First-principles data

When wurtzite lithium chloride is calculated with Boltzmann equation in r²SCAN, the average frequency-normalised phonon linewidth at 300 K (Boltzmann transport, r2SCAN) is 2.57 %.